DFT results

Co₅Fe₁₂Ce₂ [#166] by r2SCAN → N(EF) 0.98 per eV per atom
Sn₄Zn₄Ba₃ [#71] by r2SCAN → N(EF) 0.25 per eV per atom
Co₄Ti₄Ge₇ [#139] by r2SCAN → N(EF) 0.56 per eV per atom
GaY₈Se₄S₃ [#166] by r2SCAN → N(EF) 0.26 per eV per atom
La3AlSi2 [Pnma] by r2SCAN → N(EF) 0.57 per eV per atom
AlRu₅Sc₆ [#71] by r2SCAN → N(EF) 0.38 per eV per atom
Sn₄Pd₄Y₃ [#71] by r2SCAN → N(EF) 0.43 per eV per atom
Pd₃TiCa₂As₄ [#115] by r2SCAN → N(EF) 0.35 per eV per atom
InMgDy [#189] by r2SCAN → N(EF) 0.13 per eV per atom
PtRh₆Cr₂ [#12] by r2SCAN → N(EF) 1.05 per eV per atom
L10 ZnPd [#123] by r2SCAN → N(EF) 0.20 per eV per atom
GaSr [#63] by r2SCAN → N(EF) 0.80 per eV per atom
Fe2Ni6Ir [C2/m] by r2SCAN → N(EF) 0.78 per eV per atom
AlFe₅ [#12] by r2SCAN → N(EF) 0.49 per eV per atom
NiCu6Au5 [Cmmm] by r2SCAN → N(EF) 0.27 per eV per atom
Al₂CuFe [#123] by r2SCAN → N(EF) 0.44 per eV per atom
CoMgLa₄ [#216] by r2SCAN → N(EF) 0.93 per eV per atom
CuZr₂As [#38] by r2SCAN → N(EF) 0.55 per eV per atom
Ni₂MoB₄ [#71] by r2SCAN → N(EF) 0.41 per eV per atom
Sn₃Ag₂Ca₃ [#63] by r2SCAN → N(EF) 0.38 per eV per atom
Cr₂BaAs₂ [#139] by r2SCAN → N(EF) 0.56 per eV per atom
Ag₂YF₆ [#71] by r2SCAN → N(EF) 0.21 per eV per atom
IrRhMgSc [#216] by r2SCAN → N(EF) 0.40 per eV per atom
Os₂ThSi₂ [#139] by r2SCAN → N(EF) 0.49 per eV per atom
Li2MgPb [Fm-3m] by r2SCAN → N(EF) 0.22 per eV per atom
Al₁₂AgY₄ [#229] by r2SCAN → N(EF) 0.33 per eV per atom
Bi₂Au₃Mg₈ [#65] by r2SCAN → N(EF) 0.22 per eV per atom
BiPtMg₄ [#15] by r2SCAN → N(EF) 0.33 per eV per atom
Al₈Ga [#139] by r2SCAN → N(EF) 0.37 per eV per atom
ZnCuIr₂ [#12] by r2SCAN → N(EF) 0.86 per eV per atom
Zn₄PdTi₃ [#123] by r2SCAN → N(EF) 0.39 per eV per atom
Co₆ScP₄ [#187] by r2SCAN → N(EF) 0.067 per eV per atom